First-principles data

Within r²SCAN+rVV10, amorphous As44S38In18 (remark: a learned potential made the glass) is found to have a vibrational entropy at room temperature of 4.26 k_B per atom and a zero-point vibrational energy (ZPVE) of 32.7 meV per atom.

amorphous In63Ga27Zn10 oxide was studied in r²SCAN+rVV10 (remark: a learned potential made the glass), where its vibrational entropy at room temperature equals 2.61 k_B per atom and its zero-point vibrational energy (ZPVE) equals 62.7 meV per atom.

Within r²SCAN+rVV10, amorphous Ga2O3-SiO2-WO3-In2O3 (28 mol% Ga2O3, 26.7 mol% WO3 and 5.3 mol% In2O3, balance SiO2) (remark: a learned potential made the glass; the cells have voids) is found to have a vibrational entropy at room temperature of 2.27 k_B per atom and a zero-point vibrational energy (ZPVE) of 81.9 meV per atom.

amorphous La0.62Hf0.38O0.93N0.5 was studied in r²SCAN+rVV10 (remark: a learned potential made the glass), where its vibrational entropy at room temperature equals 2.99 k_B per atom and its zero-point vibrational energy (ZPVE) equals 55.2 meV per atom.

Within r²SCAN+rVV10, amorphous Te66Ge26Ga8 (remark: a learned potential made the glass) is found to have a vibrational entropy at room temperature of 5.58 k_B per atom and a zero-point vibrational energy (ZPVE) of 20.8 meV per atom.

amorphous Zr90Ge5Te5 oxide was studied in r²SCAN+rVV10 (remark: a learned potential made the glass), where its vibrational entropy at room temperature equals 2.26 k_B per atom and its zero-point vibrational energy (ZPVE) equals 68.5 meV per atom.

amorphous Sb34As20Se46 was studied in r²SCAN+rVV10 (remark: a learned potential made the glass), where its vibrational entropy at room temperature equals 5.28 k_B per atom and its zero-point vibrational energy (ZPVE) equals 22.9 meV per atom.

Within r²SCAN+rVV10, amorphous Se52Ge48 (remark: a learned potential made the glass) is found to have a vibrational entropy at room temperature of 4.82 k_B per atom and a zero-point vibrational energy (ZPVE) of 26.3 meV per atom.

amorphous Ti32Zr26W24B18 was studied in DFT (r2SCAN) (remark: a learned potential made the glass), where its vibrational entropy at room temperature equals 3.63 k_B per atom and its zero-point vibrational energy (ZPVE) equals 41.6 meV per atom.

Within DFT (r2SCAN), amorphous Co60Fe21Nb12Ta7 (remark: a learned potential made the glass) is found to have a vibrational entropy at room temperature of 3.79 k_B per atom and a zero-point vibrational energy (ZPVE) of 34.0 meV per atom.

amorphous C61Si25H14 at 2.290 g/cm³ was studied in r²SCAN+rVV10 (remark: a learned potential made the glass), where its vibrational entropy at room temperature equals 1.050 k_B per atom and its zero-point vibrational energy (ZPVE) equals 150 meV per atom.

Within r²SCAN+rVV10, amorphous Te45Se24Ge22Sb9 (remark: a learned potential made the glass) is found to have a vibrational entropy at room temperature of 5.52 k_B per atom and a zero-point vibrational energy (ZPVE) of 21.8 meV per atom.

amorphous Al0.78Si0.22O0.64N0.64 was studied in r²SCAN+rVV10 (remark: a learned potential made the glass), where its vibrational entropy at room temperature equals 1.44 k_B per atom and its zero-point vibrational energy (ZPVE) equals 96.9 meV per atom.

Within DFT (r2SCAN), amorphous Fe81B14Si5 (remark: a learned potential made the glass) is found to have a vibrational entropy at room temperature of 3.10 k_B per atom and a zero-point vibrational energy (ZPVE) of 46.3 meV per atom.

amorphous B0.25C0.75 (ρ = 3.028 g/cm³) was studied in r²SCAN+rVV10 (remark: a learned potential made the glass; the glass is under strong stress), where its vibrational entropy at room temperature equals 0.558 k_B per atom and its zero-point vibrational energy (ZPVE) equals 157 meV per atom.

Within r²SCAN+rVV10, amorphous SnO2-In2O3-ZnO-WO3 (19.9 mol% ZnO, 17 mol% In2O3 and 11.7 mol% WO3, balance SnO2) (remark: a learned potential made the glass) is found to have a vibrational entropy at room temperature of 2.55 k_B per atom and a zero-point vibrational energy (ZPVE) of 66.1 meV per atom.

amorphous Mo58N24Si12B6 was studied in DFT (r2SCAN) (remark: a learned potential made the glass), where its vibrational entropy at room temperature equals 2.79 k_B per atom and its zero-point vibrational energy (ZPVE) equals 56.5 meV per atom.

amorphous Hf70Ta12Zr10La8 oxide was studied in r²SCAN+rVV10 (remark: a learned potential made the glass), where its vibrational entropy at room temperature equals 2.47 k_B per atom and its zero-point vibrational energy (ZPVE) equals 67.2 meV per atom.

Within r²SCAN+rVV10, amorphous Al56Hf44 oxynitride with 13% N (remark: a learned potential made the glass) is found to have a vibrational entropy at room temperature of 2.00 k_B per atom and a zero-point vibrational energy (ZPVE) of 79.9 meV per atom.

Within r²SCAN+rVV10, amorphous Se62As31Ge7 (remark: a learned potential made the glass) is found to have a vibrational entropy at room temperature of 5.00 k_B per atom and a zero-point vibrational energy (ZPVE) of 26.7 meV per atom.

Within r²SCAN+rVV10, amorphous HfO2-Nb2O5-Y2O3-SiO2 (20.4 mol% Nb2O5, 20.4 mol% Y2O3 and 8.5 mol% SiO2, balance HfO2) (remark: a learned potential made the glass) is found to have a vibrational entropy at room temperature of 2.36 k_B per atom and a zero-point vibrational energy (ZPVE) of 69.7 meV per atom.

Within r²SCAN+rVV10, amorphous Al0.67B0.33O1.02N0.32 (remark: a learned potential made the glass) is found to have a vibrational entropy at room temperature of 1.47 k_B per atom and a zero-point vibrational energy (ZPVE) of 106 meV per atom.

Within r²SCAN+rVV10, amorphous Sb26S37Se37 (remark: a learned potential made the glass) is found to have a vibrational entropy at room temperature of 4.83 k_B per atom and a zero-point vibrational energy (ZPVE) of 28.9 meV per atom.

Within r²SCAN+rVV10, amorphous Si0.67N0.23H0.1 (ρ = 2.348 g/cm³) (remark: a learned potential made the glass) is found to have a vibrational entropy at room temperature of 1.82 k_B per atom and a zero-point vibrational energy (ZPVE) of 93.6 meV per atom.